Simulation summary

BeHgCuTe3 (space group Imm2)
functional: PET-OMat-S (machine-learned potential)
unit cell volume (12 atoms): 331.2 Å³

Zr2VC2N (space group I4/mmm)
functional: r²SCAN
unit cell volume: 142.4 Å³
number of atoms in the cell: 12

NbN (space group P6_3mc)
functional: PBE
unit cell volume (Z = 2): 52.96 Å³

TaZrV2N4 (space group Pmm2)
functional: HSE12s
unit cell volume (Z = 1): 79.19 Å³

CsCr3Te5 (space group C2/m)
functional: r2SCAN+rVV10
unit cell volume (Z = 4): 1032 Å³

Au2MnGa (space group I4/mmm)
functional: r²SCAN
unit cell volume (8 atoms): 131.8 Å³

NbWMoO9 (space group P3m1)
functional: PET-OMat-S (machine-learned potential)
unit cell volume (Z = 1): 178.2 Å³

NHS2O4F2 (space group P21)
functional: r2SCAN+rVV10
unit cell volume (20 atoms): 252.0 Å³

Ta2Mn3Fe (space group R-3m)
functional: r²SCAN
unit cell volume (hexagonal axes, Z = 3): 244.6 Å³

TiNi austenite
functional: MEAM (force field)
unit cell volume (Z = 1): 26.98 Å³
volume per atom: 13.49 Å³

Pb3Sn2SeTe4 (space group I4/mmm)
functional: PBEsol
unit cell volume: 629.5 Å³
number of atoms in the cell: 20
volume per atom: 31.48 Å³

FeIn2PuO8 (space group Cmmm)
functional: r2SCAN+U
unit cell volume (24 atoms): 303.4 Å³

CuPa2O6 (space group Cmce)
functional: r²SCAN
unit cell volume (36 atoms): 443.2 Å³

CaBiO2Cl (space group Cmcm)
functional: HSE06+D3
unit cell volume (20 atoms): 352.8 Å³

BiCdO2Cl (space group P21/m)
functional: HSE06
unit cell volume: 195.8 Å³
number of atoms in the cell: 10

Sr2HfSnSe6 (space group P4mm)
functional: PBEsol
unit cell volume: 286.3 Å³
number of formula units Z: 1